First-principles data

At the r2SCAN+rVV10 level, Hg3CdTe4 (P-43m) shows a cell volume of 277.8 Å³ and a number of atoms in the cell of 8. According to PBEsol, TaVGe (P4/nmm) has a cell volume of 89.45 Å³ and a number of formula units Z of 2. At the rev-vdW-DF2 level, KSb5S8 (Pc) shows a cell volume (56 atoms) of 1443 Å³ and a volume per atom of 25.76 Å³. According to r2SCAN+D3(BJ), Al4N2PAs (I-42m) has a cell volume (Z = 2) of 240.3 Å³ and a volume per atom of 15.02 Å³. At the r2SCAN+D3(BJ) level, BSe (R$\bar{3}$m, No. 166) shows a cell volume (hexagonal axes, Z = 6) of 194.3 Å³ and a volume per atom of 16.19 Å³. At the B3LYP level, In$_{4}$AsP$_{3}$ (Amm2, No. 38) shows a cell volume (16 atoms) of 440.3 Å³. According to rev-vdW-DF2, Sn$_{3}$TaSe$_{6}$Te$_{2}$ (P2/m, No. 10) has a cell volume of 335.4 Å³ and a number of formula units Z of 1. According to r2SCAN, MgCoSi$_{2}$ (Cmcm, No. 63) has a cell volume (16 atoms) of 232.8 Å³. According to r2SCAN+rVV10, C$_{14}$H$_{10}$N$_{4}$S$_{2}$ (P2$_{1}$/c, No. 14) has a cell volume (Z = 2) of 618.6 Å³ and a volume per atom of 10.31 Å³. At the r2SCAN+rVV10 level, TaTe$_{2}$ (Pnma, No. 62) shows a cell volume of 321.1 Å³ and a number of formula units Z of 4. According to GFN1-xTB (tight binding), zinc-blende GaN (F-43m) has a cell volume (8 atoms) of 103.3 Å³. At the LDA level, GeBiInS$_{4}$ (I$\bar{4}$m2, No. 119) shows a cell volume of 305.1 Å³ and a number of atoms in the cell of 14. According to r2SCAN+rVV10, CaAl2Si2-type BaMg$_{2}$As$_{2}$ (P$\bar{3}$m1, No. 164) has a cell volume (5 atoms) of 133.3 Å³ and a volume per atom of 26.66 Å³. At the r2SCAN level, YNiB4 (Cmmm) shows a cell volume (24 atoms) of 230.6 Å³. At the r2SCAN level, V$_{2}$IBr$_{3}$ (Pc, No. 7) shows a cell volume of 319.7 Å³ and a number of formula units Z of 2. According to r2SCAN, La$_{3}$Nb$_{8}$O$_{24}$ (C2/m, No. 12) has a cell volume of 981.4 Å³ and a number of atoms in the cell of 70. At the r2SCAN+rVV10 level, CsAg$_{2}$I$_{3}$ (Pnma, No. 62) shows a cell volume of 924.2 Å³ and a number of atoms in the cell of 24. According to PBEsol, Cs$_{2}$GeI$_{6}$ (Fm$\bar{3}$m, No. 225) has a cell volume of 1452 Å³ and a number of atoms in the cell of 36. According to r2SCAN, BaPdSi (P213) has a cell volume (12 atoms) of 301.1 Å³. At the r2SCAN+rVV10 level, CsKPdS2 (Imm2) shows a cell volume of 265.4 Å³ and a number of formula units Z of 2. At the HSE06 level, Au$_{2}$Ag$_{6}$P (Immm, No. 71) shows a cell volume of 312.9 Å³, a number of atoms in the cell of 18 and a volume per atom of 17.38 Å³. At the PBEsol level, CuAg$_{3}$Cd$_{2}$Si$_{2}$Te$_{8}$ (C2, No. 5) shows a cell volume (Z = 2) of 950.5 Å³. At the r2SCAN level, Zn$_{3}$ScAlO$_{6}$ (R3m, No. 160) shows a cell volume (hexagonal axes, 33 atoms) of 368.9 Å³ and a volume per atom of 11.18 Å³. At the PBEsol level, Li$_{3}$P (Pm$\bar{3}$n, No. 223) (remark: doubtful) shows a cell volume of 105.0 Å³, a number of atoms in the cell of 8 and a volume per atom of 13.13 Å³.